Computed values

Ba3YFe2O9 (space group #156)
functional: r2SCAN+U and HSE06
wavenumber ν̃ of the most intense IR line: 572 1/cm
intensity of the strongest infrared line: 2070 km/mol
total intensity of the IR-active modes: 15784 km/mol
frequency of the highest polar LO mode: 772 1/cm

m-zirconium oxide, Ca at the Zr position next to Ca at the Zr position
functional: r2SCAN
remark: the host may rearrange around Ca_Zr–Ca_Zr(0); the host may rearrange around Ca_Zr–Ca_Zr(-1)
(0/−1) level relative to the valence band maximum: 0.04 eV

Ca2Zn4InGe3 (space group #115)
functional: r2SCAN
bulk modulus K: 66 GPa

RaHg5 (space group P6/mmm)
functional: r2SCAN
mean Bader atomic volume of radium: 31.4 Å³
mean Bader atomic volume of mercury: 29.5 Å³

Cs2UF6 (space group #71)
functional: r2SCAN+U
F 2p PDOS per atom integrated over occupied states: 5.6
DOS-weighted average of E − E_VBM over occupied F 2p states: -4.46 eV

Fe3Te3O9(TeO3) (space group #14)
functional: r2SCAN+U shifted to the HSE06 gap
zero-frequency electronic refractive index: 2.24
electronic contribution to the dielectric constant: 5.00
RI at 589 nm: 2.37
optical birefringence (λ → ∞): 0.163
Δn(589 nm): 0.212
direct optical absorption onset E_onset at 1 μm⁻¹: 2.86 eV

SbAsSe3 (space group #11)
functional: r2SCAN+rVV10 shifted to the HSE06 gap
index of refraction at 3° to the a-axis for a wavelength of 589 nm: 3.87
n (E ∥ b, λ = 589 nm): 4.17
refractive index approximately perpendicular to (001) at a wavelength of 589 nm: 5.14

K2Pt3SnSe6 (space group #166), neutral missing Se atom, Se-rich
functional: r2SCAN+rVV10
E_form: 3.09 eV

Ba2InGa4Ge3 (space group #115)
functional: r2SCAN
(ρλ)_max (worst transport axis): 313 ×10⁻¹⁶ Ω m²

LaAgSnSe3 (space group #11)
functional: r2SCAN+rVV10
avg. on-site spring constant k of Ag: 54 N/m
avg. on-site spring constant k of La: 97 N/m
avg. on-site spring constant k of Sn: 55 N/m
avg. on-site spring constant k of Se: 74 N/m

Ca2MgZn16 (space group R3m)
functional: r2SCAN
absorption cross section per unit volume of a small sphere in water from 400 to 700 nm: 9.4 μm²/μm³
absorption cross section per unit volume of a small sphere in water from 700 to 1350 nm: 3.7 μm²/μm³

CaCoP2O7 (space group #2)
functional: r2SCAN+U
elastic stiffness constant C24: -5.3 GPa
elastic stiffness constant C25: 2.2 GPa
elastic stiffness constant C26: -6.4 GPa
elastic stiffness constant C34: 3.8 GPa
elastic stiffness constant C35: 14.1 GPa
elastic stiffness constant C36: 9.0 GPa

Li3MoO3Cl3 (space group R3)
functional: DD-r2SCANH
calculated VBM–CBM gap: 5.26 eV

SrCoCuGe2 (space group #119)
functional: r2SCAN+SOC
m_orb(Co) for M ∥ [1 −1 0]: 0.089 μ_B

ordered MgSe0.25Te0.75 (space group #121), -1.6% biaxial strain in the (001) plane
functional: r2SCAN
average volume per atom: 31.4 Å³ per atom

NaMgRhH6 (space group #216)
functional: r2SCAN
frequency of the lowest Γ-point optical mode (negative values denote imaginary frequencies): 133.8 1/cm
direction-averaged optical dielectric constant: 4.182
directionally averaged long-wavelength refractive index: 2.045
birefringence Δn (ne − no): 0.000